r²SCAN+U predicts that MnO4Pd (space group P21/c) has a computed band gap of 0.49 eV.